Computed values

At the DFT-r2SCAN level, Li2HgSiTe4 [I-42m] shows a volume of the unit cell of 489.5 Å³ and a number of formula units Z of 2.

According to DFT-HSE06, Ti$_{2}$ScZn$_{6}$O$_{4}$N$_{5}$ [Cmc2$_{1}$, #36] has a unit cell volume of 879.8 Å³, a number of atoms in the cell of 72 and a volume per atom of 12.22 Å³.

At the HSEsol level, Mg$_{2}$SrAs$_{2}$ [I4/mmm, #139] shows a volume of the unit cell of 237.7 Å³ and a number of formula units Z of 2.

At the DFT (LDA) level, NiCo$_{2}$La$_{6}$ [P-31m, #162] shows a cell volume V (Z = 1) of 250.1 Å³.